Calculated properties

With r2SCAN+U, we obtain for FeBeCl₅ [C2/c] a spin polarisation of a current along its best direction of 0.0 %, a largest altermagnetic splitting of 0.00 eV, a mean altermagnetic splitting of 0.000 eV and a lead of the best altermagnetic order over the best other of -1.0 meV per magnetic atom. With DFT (r2SCAN), we obtain for KRuF6 [R-3] a spin polarisation of a current along its best direction of 0.0 %, a largest altermagnetic splitting of 0.00 eV and a mean altermagnetic splitting of 0.000 eV.